First-principles data

According to DFT-PBEsol, trigonal Hf5TiC2N4 in P-3m1, #164 has a unit-cell volume of 135.3 Å³ and a number of formula units Z of 1.
According to DFT-PBEsol, cubic Li2CdSn in F-43m, #216 has a cell volume of 301.2 Å³, a number of atoms in the cell of 16 and a volume per atom of 18.82 Å³.
According to DFT-PBEsol, triclinic In2BAlSb2P2 in P1, #1 has a volume of the unit cell (Z = 1) of 188.4 Å³.
At the DFT (r2SCAN) level, orthorhombic Sn3VMo3SbO16 in Cmm2, #35 shows a unit cell volume (Z = 2) of 557.3 Å³ and a volume per atom of 11.61 Å³.
At the DFT (LDA) level, monoclinic ordered Mg0.25Zn0.75S0.25Se0.75 in Cm, #8 shows a cell volume (16 atoms) of 357.0 Å³ and a volume per atom of 22.31 Å³.
At the DFT (r2SCAN) level, Li8Ta8OS15 in P3m1 shows a unit cell volume (32 atoms) of 491.8 Å³.
According to DFT (r2SCAN), cubic CaScRh4 in F-43m, #216 has a unit cell volume (24 atoms) of 403.9 Å³.
At the DFT (r2SCAN) level, tetragonal LaScAu4 in P4/mmm, #123 shows a conventional cell volume of 125.9 Å³ and a number of formula units Z of 1.